compound & symmetry & case & theory & remark & result \\
\hline
NbRuMo4 & Cmm2 & - & optB88-vdW & - & net moment 0.1 μB/atom \\
AlGaS$_3$ & Cmc2$_1$ & -2.25% (010) biaxial strain, out-of-plane dimension fixed & PET-OMAD-S+D3(BJ) (machine-learned potential) & - & energy relative to the unstrained cell 12.12 meV/atom; mean in-plane stress, positive in tension -4.922 GPa \\
ordered VW$_{0.8}$Mo$_{0.2}$ & P4/mmm & - & r2SCAN & - & nearest neighbours (V–Mo) 2.65 Å; nearest neighbours (V–W) 2.65 Å \\
In$_2$Ag$_3$Hf$_2$ & C2/m & - & r2SCAN & - & interband ε2 (0.5 eV) 56; interband ε2 (0.75 eV) 48; interband ε2 (1 eV) 34; interband ε2 (1.25 eV) 30; interband ε2 (1.5 eV) 28; interband ε2 (2 eV) 21 \\
RuMoW$_2$ & Fm-3m & - & r2SCAN & doubtful & lowest optical phonon at the zone centre (negative if imaginary) -44.23 cm⁻¹ \\
amorphous Hf54Sr46 oxide & - & - & r²SCAN+rVV10 & a learned potential made the glass & density 6.856 g/cm³; Young's modulus 86.098 GPa; mean coordination of the cations 6.073; mean bond length 2.310 Å; formation energy -3.531 eV/atom \\
monoclinic WZnO$_4$ & - & Al$_{\mathrm{Zn}}$ defect & r²SCAN with HSE06 band edges & further charges may be stable & zero phonon line (hole capture at charge 0) 3.91 eV; relaxation energy (hole capture at charge 0) 0.65 eV; mean phonon energy (hole capture at charge 0) 84 meV; lower bound on the Huang Rhys factor (hole capture at charge 0) 7.8; classical barrier to nonradiative capture (hole capture at charge 0) 4.05 eV; emission peak if radiative (hole capture at charge 0) 3.26 eV \\
SnAg$_3$Mg & P2$_1$/m & - & r2SCAN & - & net moment 0.0 μB/atom \\
ordered Sn$_{0.125}$Si$_{0.875}$C & R3m & - & r2SCAN & - & mean electron mass 0.54 m_e \\
Al2Mo3O12 & Pbcn & electrons & HSE06 & The electrons are so heavy that they may hop rather than move in bands, which the calculation assumes & Seebeck coefficient at 900 K (doping 1e+18 per cm³) -839 μV/K; Seebeck coefficient at 900 K (doping 1e+19 per cm³) -641 μV/K; Seebeck coefficient at 900 K (doping 1e+20 per cm³) -442 μV/K; Seebeck coefficient at 900 K (doping 1e+21 per cm³) -244 μV/K \\
Zn$_5$Hg$_3$S$_6$Te$_2$ & P3m1 & under uniaxial strain of -1% in the [0001] direction & LDA & doubtful: the gap is so narrow that the bands may be crossed or inverted & computed band gap 0.0 eV \\
In$_6$IrCa & P4/mmm & recoil-free γ-ray resonance absorption by iridium-193 & r2SCAN & - & isomer shift against Ir metal (Ir) -0.31 mm/s \\